- thallium copper oxide TlCu$_{2}$O$_{4}$ (space group C2/c): DFT (r2SCAN) E above hull 0.0 meV per atom, cohesive energy of the solid 3.78 eV atom⁻¹, density 8.59 g/cm³, formation enthalpy with spin-orbit coupling -0.729 eV atom⁻¹
- intermetallic La$_{3}$Pd$_{4}$Ga$_{4}$ (space group Immm), on the lattice of La3Pd4Si4: DFT (r2SCAN) ⟨d$_{NN}$⟩ 2.658 angstrom, Ga-site bond distance averaged over the first neighbor shell 2.468 angstrom
- C2 Ge1 S3 Y6 (space group C2/m): DFT (r2SCAN) formation enthalpy -1.54 eV atom⁻¹
- MgRh$_{2}$O$_{4}$(100) grown on NaBr(100): r2SCAN+rVV10 work per unit area to separate the interface into two free surfaces 0.983 J/m^2, minimum distance across the interface d$_{min}$ 2.22 angstrom, dipole-induced potential shift at the interface 1.42 eV
- ordered AgBSe$_{1.5}$S$_{0.5}$ (space group C2): DFT (r2SCAN) Fröhlich coupling constant α for electrons 0.383, e⁻ polaron binding energy 11 meV, polaron mass for electrons 0.32 m_e, ⟨ħω_LO⟩ 29 meV
- radium actinium platinum oxide RaAc$_{2}$PtO$_{5}$ (space group P4/mbm): DFT (r2SCAN) rms thermal displacement of O atoms parallel to c at 298 K 0.092 angstrom, rms vibrational amplitude of oxygen in a direction perpendicular to c at 298 K 0.100 angstrom
- Hf4C3N (space group Pm-3m): PBEsol + spin-orbit coupling SC gap 0.015 meV, λ$_{L}$ 46 nm, superconducting coherence length 8100 nm, γ (with electron-phonon mass enhancement) 4.6 mJ/(K² mol of formula units), DOS at E$_{F}$ summed over both spin channels 0.18 per eV per atom, unscreened plasma energy ħω_pl 5.0 eV
- ZrW$_{2}$(110)/Ca$_{2}$Nb$_{2}$O$_{7}$(110) interface: r2SCAN+rVV10 with HSE06 band edges (remark: this method failed a lab check: a barrier's change between two metals on one substrate) Schottky barrier height for electrons 0.38 eV, Schottky barrier height for holes 2.54 eV
- CdAs$_{2}$ (cadmium diarsenide) (space group Pna2$_{1}$), (110) surface plane, 9.9 Å film: DFT-LDA surface electron affinity (EA) 3.77 eV
- KLi2UCl6 (space group C2/c): r2SCAN+U mean K Bader volume 21.6 Å³, mean Li Bader volume 3.8 Å³, mean U Bader volume 22.4 Å³, mean Cl Bader volume 37.6 Å³
- As1 La1 S1 (space group Pnma): r2SCAN + spin-orbit coupling (remark: The undoped crystal's own electrons and holes change the coefficient by 10 μV/K or more up to 10¹⁸ per cm³ at 300 K, up to 10¹⁹ at 600 K and up to 10²⁰ at 900 K, and the second set's often at heavier doping and lower temperature too. Those values, of which some even have their sign reversed, hang on the gap, and on giving electrons and holes the same relaxation time. r2SCAN usually makes a gap too narrow. HSE06 gives these bands a gap of 0.10 eV) undoped electrical conductivity over relaxation time at room temperature 1.2 ×10¹⁸ per Ω m s, undoped electrical conductivity over relaxation time at 600 K 5.2 ×10¹⁸ per Ω m s, undoped electrical conductivity over relaxation time at 900 K 9.9 ×10¹⁸ per Ω m s
- Cu2 O2 Sc1 Se2 Y1 (space group P4mm): DFT (r2SCAN) conduction-band effective mass parallel to the ab plane 2.8 m_e, m$_{e}$* along c 0.68 m_e
- ScTi3 (space group Cmcm): DFT (PBEsol) formation enthalpy 0.05 eV atom⁻¹
- MgSnO$_{3}$ (magnesium metastannate) (space group Cmcm), (001) surface plane, atoms: as cut: band alignment in G0W0 (on r2SCAN's bands) (remark: from the mean of two faces 1.9 eV apart) E$_{vac}$ − E$_{VBM}$ at the G0W0 level 7.22 eV, surface EA (G0W0) 2.67 eV
- sodium manganese neptunium sulfide Na$_{2}$MnNpS$_{4}$ (space group P2/m): DFT (r2SCAN) m$_{e}$* along b 2.3 m_e, m$_{e}$* along a 8.5 m_e, effective electron mass along c* 43 m_e
- ZrFe3Ge2 (space group Pmmn): DFT (r2SCAN) incompressibility 134 GPa